A Cu interstitial defect in WMoO6 [P1] was studied in DFT (r2SCAN) (remark: may include the filling of a band), where its E_bind (single Cu interstitial) equals -1.10 eV.

A Cu interstitial defect in orthorhombic MnGeN2 was studied in DFT (r2SCAN) (remark: with the framework broken), where its E_bind (single Cu interstitial) equals -4.25 eV.